Calculated properties

Calculations on CsPtO2 [Cmcm] with r2SCAN+rVV10 yield an elastic constant (C44) of 12.0 GPa, an elastic constant (C55) of 5.2 GPa and an elastic constant (C66) of 5.6 GPa. Calculations on Sc4As3S [Cmmm] with HISS yield a calculated band gap of 0.00 eV. With r2SCAN+rVV10, we obtain for ZnSe(110) (F-43m) on Bi2MgO6(110) (P4_2/mnm) a work of separation of 1.19 J/m² and a shortest distance across of 1.78 Å. With r2SCAN + spin-orbit coupling, we obtain for electrons in Mg2ScO2(BO3) [Pbam] a highest power factor over relaxation time (300 K) of 13 ×10¹⁰ W/(m K² s), a highest power factor over relaxation time (600 K) of 34 ×10¹⁰ W/(m K² s) and a highest power factor over relaxation time (900 K) of 46 ×10¹⁰ W/(m K² s). With rVV10, we obtain for CrGa2S4 [P-3m1] (-1.5% biaxial strain in the (0001) plane) a net magnetic moment of 0.32 μB per atom. With r2SCAN+rVV10, we obtain for ErMg(110) (Pm-3m) on W(110) (Im-3m) a work of separation of 3.39 J/m², a shortest distance across of 2.77 Å and a contact potential of -1.10 eV. Calculations on Tl2(HF2)F [Immm] with hybrid DFT (HSE06) yield a calculated least direct gap of 4.43 eV. Calculations on MgHf2B6 [P6/mmm] with PET-OMat-S (machine-learned potential) yield a formation energy of -0.69 eV per atom. Calculations on Cs3VO(CO3)(O2)2 [Cm] with DFT (r2SCAN) (remark: signs depend on the cell's orientation) yield a piezoelectric stress coefficient (e31) of 0.09 C/m², a piezoelectric stress coefficient (e32) of -0.08 C/m², a piezoelectric stress coefficient (e33) of 0.09 C/m² and a piezoelectric stress coefficient (e35) of 0.05 C/m². Calculations on Ag2TiSe3 [Imm2] with DFT (r2SCAN) yield a volume of 26.0 Å³ per atom. Calculations on Tl2InPu3O12 [C2] with DFT (r2SCAN) yield a volume of 18.4 Å³ per atom. Calculations on SrPtAg4 [P-6m2] with SevenNet-l3i5 (machine-learned potential) (remark: without LO-TO splitting) yield a highest zone-center phonon frequency of 181 cm⁻¹. With BEEF-vdW, we obtain for Ba3PdAs4 [Immm] a formation energy of -0.91 eV per atom. Calculations on BeCu2TiSe4 [I-42m] with hybrid DFT (HSE06) yield a calculated smallest direct gap of 1.815 eV. Calculations on TaV2W2Si10 [I4/mmm] with MACE-MPA-0 (machine-learned potential) yield a volume of 13.4 Å³ per atom. Calculations on La21Mo8C12Bi7 [Fm-3m] with DFT (r2SCAN) yield a calculated band gap with spin-orbit coupling of 0.00 eV. Calculations on Ni2Co(PO4)2 [P2_1] with r2SCAN+U (remark: without LO-TO splitting) yield a highest zone-center phonon frequency of 1136 cm⁻¹. With DFT (r2SCAN), we obtain for La2TcC2 [Pnma] a formation energy of -0.34 eV per atom. With DFT (r2SCAN), we obtain for TaW3 [R-3m] a unscreened plasma energy of free electrons of 6.54 eV, a least unscreened plasma energy over polarisations of 6.34 eV, a plasmonic quality −ε1/ε2 at 633 nm of 0.12, a sunlight absorbed by an opaque piece of 37 %, a daylight through a 10 nm film of 20 % and a width of hyperbolic range of 0.00 eV. Calculations on Sr2WO4S [P-1] with DFT (r2SCAN) yield a formation energy of -2.72 eV per atom. With DFT (r2SCAN), we obtain for interstitial bromine diffusion in zirconium silicate (ZrSiO4) [I4_1/amd] (zircon-type, charge state +1) a migration barrier (along [0 0 1]) of 0.37 eV and a upper bound on the migration barrier (in all three dimensions) of 1.07 eV. With DFT (r2SCAN), we obtain for Ta3W2Mo3 [Pmmm] a resistivity times mean free path along worst axis of 9.07 ×10⁻¹⁶ Ω m². Calculations on Ca2Sn [Pnma] with hybrid DFT (HSE06) yield a calculated least direct gap of 0.39 eV, a calculated band gap with spin-orbit coupling of 0.37 eV and a calculated least direct gap with spin-orbit coupling of 0.37 eV. As measured, it has a band gap of 0.9 eV (298 K) and a band gap of 0.9 eV (298 K, from conductivity slope or optical absorption edge, not stated which). Calculations on Ca2Au3Ga2 [Cmcm] with DFT (r2SCAN) yield a states at the Fermi level per eV per atom of its element (Ca 3d) of 0.32, a states at the Fermi level per eV per atom of its element (Au 5d) of 0.056, a states at the Fermi level per eV per atom of its element (Ga 4s) of 0.064 and a states at the Fermi level per eV per atom of its element (Ga 4p) of 0.39. Calculations on a neutral cobalt monovacancy in NbCo2Al3 [P4/mmm] (24-atom cell, from the pure elements) with MACE-MPA-0 (machine-learned potential) yield a formation energy of 1.15 eV. Calculations on TiNi7 [Fm-3m] with DFT (r2SCAN) yield a nearest neighbours (Ni–Ni) of 2.49 Å and a nearest neighbours (Ti–Ni) of 2.49 Å. Calculations on Bi3SbSeTe5 [Pm] (+1% biaxial strain in the (001) plane, other dimensions held) with HSEsol yield a calculated band gap of 0.53 eV. With r2SCAN+U, we obtain for Zn2NiSeO6 [C2/c] (at 600 K) a lattice thermal conductivity (a) of 4.3 W/(m K), a lattice thermal conductivity (b) of 5.7 W/(m K) and a lattice thermal conductivity (c) of 6.2 W/(m K). Calculations on AgHg2AlS4 [I-4] with hybrid DFT (HSE06) yield a calculated least direct gap of 1.50 eV. Calculations on Sc12Cu5In [Immm] with DFT (r2SCAN) yield a states at the Fermi level per eV per atom of its element (Sc 3d) of 0.79, a states at the Fermi level per eV per atom of its element (Cu 3d) of 0.089, a states at the Fermi level per eV per atom of its element (In 5s) of 0.013 and a states at the Fermi level per eV per atom of its element (In 5p) of 0.31. With r2SCAN+rVV10, we obtain for amorphous Y66Zr18Si9Hf7 oxide (remark: a learned potential made the glass; this method failed its lab check; its conductivities tend to be low) a Allen-Feldman thermal conductivity (100 K) of 0.455 W/(m K), a Allen-Feldman thermal conductivity (150 K) of 0.624 W/(m K), a Allen-Feldman thermal conductivity (200 K) of 0.737 W/(m K), a Allen-Feldman thermal conductivity (250 K) of 0.813 W/(m K), a Allen-Feldman thermal conductivity (400 K) of 0.927 W/(m K) and a Allen-Feldman thermal conductivity (500 K) of 0.960 W/(m K). Calculations on phosphorus trioxide (P4O6) [P2_1/m] with r2SCAN+rVV10 (remark: elastically unstable) yield an elastic constant (C44) of 9.8 GPa, an elastic constant (C55) of 8.4 GPa, an elastic constant (C66) of 5.3 GPa, an elastic constant (C15) of 0.8 GPa, an elastic constant (C25) of 3.5 GPa and an elastic constant (C35) of -4.6 GPa.